First-principles data

Compound & Space group & Case & Functional & Result \\
\hline
Rh4Sn3Sb & Pm, No. 6 & - & GGA-PBEsol & density of states within about 0.4 eV of the Fermi energy 0.446 states/eV per atom \\
SbOI3 & C2/m & - & r2SCAN+D3(BJ) & average volume per atom 31.5 Å^3/atom \\
La2CuSbS5 & Ima2, No. 46 & - & r2SCAN + spin-orbit coupling & SOC-induced valence-band spin splitting 0.00 meV; linear-in-k valence-band spin-splitting parameter 0.09 eV Å; SOC-induced conduction-band spin splitting 36 meV \\
Bi2MnCrO6 & P1, No. 1 & - & r2SCAN+U & theoretical band gap 0.74 eV \\
chalcopyrite Ga0.5Al0.5P & - & free holes & HSE06 + spin-orbit coupling & maximum power factor divided by relaxation time at 300 K 18 ×10¹⁰ W/(m K² s); maximum power factor divided by relaxation time at 600 K 48 ×10¹⁰ W/(m K² s); maximum power factor divided by relaxation time at 900 K 86 ×10¹⁰ W/(m K² s) \\
Y4Pt3 & R-3, No. 148 & - & r²SCAN & ρλ product along the least favorable axis 34.2 ×10⁻¹⁶ Ω m² \\
SrMgPt2Ge2 & P-3m1, No. 164 & - & r²SCAN & unscreened free-electron (Drude) plasma energy 5.45 eV; minimum unscreened plasma energy over polarizations 1.97 eV; lowest plasmon energy ħω_pl 14.70 eV; −Re(ε)/Im(ε) at a wavelength of 633 nm 0.47; solar absorptance αs (opaque) 42 % \\
ordered Ba1.5Sr0.5Ti2O5 & I4/mmm, No. 139 & - & HISS & density of states within about 0.4 eV of the Fermi energy 0.130 states/eV per atom; maximum local spin moment 0.206 μ_B \\